DFT results

Task: estimate the RPA@PBEsol result for NbMnRu2 (space group P4/mmm) (remark: doubtful: it includes the strain energy of another functional's geometry).
Answer: enthalpy of formation -0.3 eV per atom

Task: estimate the r2SCAN+rVV10 result for P42/mnm titanium dioxide (100) covered by Fm-3m ThGe (100) (remark: this method failed a lab check: work of separation).
Answer: work of separation per unit area 1.07 J m⁻²

Task: estimate the PBEsol+D3 result for Mg2PH (space group R-3m) (remark: doubtful: it includes the strain energy of another functional's geometry).
Answer: enthalpy of formation -0.4 eV per atom

Q: What does MS-B86bl give for SiC (space group P3m1)?
A: The enthalpy of formation is -0.3 eV per atom.
As measured, SiC (3C, F-43m) has a formation enthalpy of -62.7 kJ/mol (298 K).

Task: estimate the r2SCAN result for Ti2Nb7Ag3Cd4 (space group P4/mmm).
Answer: calculated density 8.62 g/cm³, ΔE vs. competing phases 2 meV atom⁻¹, cohesive energy per atom 4.23 eV per atom and electronic density of states at the Fermi level N(EF) 0.78 per eV per atom

Task: estimate the HSE06 result for the (100) surface of FePSe (space group P21/c) (ending in Se over Fe, from the bulk band edges).
Answer: CBM depth below vacuum 5.1 eV

Q: What does r2SCAN+U+rVV10 give for Rb2Cu3NpF12 (space group C2)?
A: The enthalpy of formation is -2.7 eV per atom.

Task: estimate the perturbation theory (r2SCAN) result for half-Heusler YPtSb (temperature: 300, bands: hse06, carriers: holes, doping: 19).
Answer: high-frequency dielectric constant ε∞ used in the AMSET calculation 17.9

Task: estimate the r2SCAN result for ScHf2Co3 (space group P-3m1).
Answer: net magnetic moment μ 0.4 μ_B/atom

Q: What does PBEsol give for Hf2TaB6 (space group P6/mmm)?
A: The lowest ω_opt(Γ) (< 0 if imaginary) is 177.2 1/cm.

Task: estimate the r2SCAN+U result for CsPbPuCl6 (space group C2).
Answer: volume per atom 40 Å3/atom

Task: estimate the LDA result for La3AlS (space group Pm-3m).
Answer: density of states within about 0.2 eV of the Fermi energy 0.639 states/eV per atom, shear modulus (VRH average) 27.87 GPa, Hill-averaged Young's modulus 72.40 GPa, elastic tensor component C11 154.2 GPa, elastic tensor component C12 13.00 GPa and elastic tensor component C44 13.20 GPa

Q: What does PBEsol give for Ta3Ti3CN2 (space group P3m1)?
A: The bulk modulus B is 233 GPa.

Q: What does r2SCAN+rVV10 give for Cmc21 Ca3Ti2O7 (100) covered by Fm-3m PtSn2 (111)?
A: The shortest film–substrate distance is 2.21 angstrom and the dipole-induced potential shift at the interface is 2.44 eV.

Task: estimate the HSE06 result for LiGd4CuO8 (space group Cmmm).
Answer: computed band gap 1.9 eV

Task: estimate the r2SCAN result for SrCa2Ag (space group P4mm).
Answer: enthalpy of formation -0.1 eV per atom

Task: estimate the r2SCAN result for Ca2LaPt2 (space group P21/m).
Answer: mean Ca Bader volume 18.2 Å3, mean La Bader volume 22.7 Å3 and mean Pt Bader volume 40.2 Å3

Task: estimate the r2SCAN result for Cu3GaAl2Se6 (space group C2).
Answer: enthalpy of formation -0.7 eV per atom

Task: estimate the PET-OMat-S (machine-learned potential) result for Pt3IrSi2 (space group Cm).
Answer: lowest ω_opt(Γ) (< 0 if imaginary) 104.5 1/cm

Q: What does r2SCAN give for Co4RuAl5 (space group P4/mmm)?
A: The volume per atom is 12 Å3/atom.

Task: estimate the r2SCAN+rVV10 result for In2Te3 (space group Imm2) (at 300 K).
Answer: median mean free path of heat-carrying phonons 18 nm, median vg (heat carriers) 1.3 km s⁻¹ and median phonon lifetime (heat-carrying modes) 15 ps

Q: What does r2SCAN+U give for Co2As2O7 (space group P-1)?
A: The TN is 12 K, the magnetic transition temperature from mean-field theory (MFT) is 31 K, the Weiss constant θ is -31 K, the bandwidth of spin-wave excitations is 5.8 meV, the largest spin-wave velocity is 2.2 km s⁻¹ and the lowest spin-wave speed c_min is 0.70 km s⁻¹.

Q: What does r2SCAN give for Pd2SbTe (space group P-6m2)?
A: The real relative permittivity (n² − k²) at 633 nm is -13 and the optical dielectric constant (imaginary part, 633 nm) is 15.

Task: estimate the r2SCAN+rVV10 result for Ti2TaS6 (space group P-31m) (remark: metallic, and in good metals electrons carry most of the heat).
Answer: K/G 1.37, longitudinal acoustic velocity 4.46 km s⁻¹, vt 2.71 km s⁻¹, mean sound speed 2.99 km s⁻¹, θ_Debye 332 K and κph,min 0.76 W/m·K